1. CdPb2O2Cl2 in bilayer form: r2SCAN+rVV10 (remark: this method failed a lab check: normal stiffness) out-of-plane interlayer force constant per unit area 69.3 GPa/nm
2. bilayer In2Te5 (space group 15): r2SCAN+rVV10 out-of-plane interlayer force constant per unit area 39.2 GPa/nm, ks 11.1 GPa/nm, interlayer gap between outermost atomic planes 2.646 angstrom
3. CoC2N2S2 in bilayer form: r2SCAN+rVV10 (remark: this method failed a lab check: normal stiffness) out-of-plane interlayer force constant per unit area 47.1 GPa/nm